Simulation summary

Crystal  Space group  Method  Result
η-Cu2In  P6_3/mmc, No. 194  MACE-MPA-0 (machine-learned potential)  unit cell volume (Z = 2) 93.29 Å³
B6 Th1  Pm-3m, No. 221  DFT (r2SCAN)  unit cell volume (7 atoms) 69.37 Å³; volume per atom 9.910 Å³
Mg3ZnSeTe3  P3m1  DFT (r2SCAN)  unit cell volume 243.8 Å³; number of formula units Z 1
Ag3 Ba2 Ga4 Mg1  P-4m2, No. 115  DFT (r2SCAN)  unit cell volume 239.9 Å³; number of atoms in the cell 10
Cr1 N2 Ta1  P4/mmm, No. 123  DFT (PBEsol)  unit cell volume 38.73 Å³; number of atoms in the cell 4
C1 Sc1 Sn1 Zr1  P-3m1, No. 164  hybrid DFT (HSE06)  unit cell volume (Z = 2) 144.2 Å³
Sb2 Se3 Sn2 Te2  Cm, No. 8  DFT (PBEsol)  unit cell volume 523.3 Å³; number of atoms in the cell 18; volume per atom 29.07 Å³
MgZn2-type TmRu2  -  DFT (r2SCAN)  unit cell volume (Z = 4) 205.4 Å³
Ca2 Ga1 In1 N2  P4mm, No. 99  DFT (PBEsol)  unit cell volume (6 atoms) 100.2 Å³
L10 NiPt  -  PET-OMat-S (machine-learned potential)  unit cell volume 26.63 Å³; number of formula units Z 1
Cd2 S1 Se2 Te1 Zn2  P1, No. 1  DFT (PBEsol)  unit cell volume (8 atoms) 204.2 Å³
Pb5CdSe3Te3  P3m1  GFN1-xTB (tight binding)  unit cell volume 334.7 Å³; number of atoms in the cell 12
Ag1 Cs2 F6 Lu1  Fm-3m, No. 225  DFT (r2SCAN)  unit cell volume 768.8 Å³; number of formula units Z 4; volume per atom 19.22 Å³
Zr2ZnIn  Pmmm  PET-OMAD-S (machine-learned potential)  unit cell volume (4 atoms) 78.14 Å³
ZrMo2S8  P-3m1  rev-vdW-DF2  unit cell volume 274.3 Å³; number of formula units Z 1
Si1 Sn1  P6_3mc, No. 186  PET-MAD-S 1.6 (machine-learned potential)  unit cell volume 109.6 Å³; number of formula units Z 2; volume per atom 27.40 Å³
Fe2 Ni1 Pt1  Cmmm, No. 65  EAM (force field)  unit cell volume (8 atoms) 94.43 Å³
Al1 Se2 Y1  R-3m, No. 166  r2SCAN+rVV10  unit cell volume (hexagonal axes) 310.2 Å³; number of formula units Z 3
Hf2 O6 Ti1  P-3m1, No. 164  r2SCAN+D3(BJ)  unit cell volume 118.4 Å³; number of atoms in the cell 9
Al4 Cu1 Pd1 Sc2  Amm2, No. 38  DFT (PBEsol)  unit cell volume 264.3 Å³; number of atoms in the cell 16; volume per atom 16.52 Å³
Ac1 P3 Pa2 Pt3  P-6m2, No. 187  DFT (r2SCAN)  unit cell volume (Z = 1) 182.8 Å³
As5 Ga7 P1 Sb1  R3m, No. 160  DFT (LDA)  unit cell volume (hexagonal axes, Z = 3) 950.4 Å³
Mg3 O5 Zn2  R-3m, No. 166  DFT (LDA)  unit cell volume (hexagonal axes, 30 atoms) 280.1 Å³
Ta3Cr  Fm-3m  DFT (r2SCAN)  unit cell volume 262.3 Å³; number of formula units Z 4; volume per atom 16.39 Å³